FeRuO4 [P2_1/c, no. 14] by r2SCAN+U → elastic stiffness C44 146 GPa, elastic stiffness C55 99.4 GPa, elastic stiffness C66 161 GPa, elastic stiffness C15 40.3 GPa, elastic stiffness C25 -25.9 GPa, elastic stiffness C35 17.4 GPa
MgFe2O4 [R-3m] by r2SCAN, by a search for non-collinear orders → net magnetisation with non-collinear spins allowed 0.00 μB per formula unit
CaFeMnP2 [I-4m2, no. 119] by MACE-MPA-0 (machine-learned potential) (remark: doubtful: it relaxed to a cell whose proportions differ from the given one's by over 8%) → enthalpy of formation -0.85 eV per atom
film of cation-ordered rock-salt Li3NbO4(110) on half-Heusler NbFeSb(110) by r2SCAN+rVV10 → ideal work of separation 0.887 J/m^2, minimum interfacial distance 2.02 Å, interfacial dipole shift -1.06 eV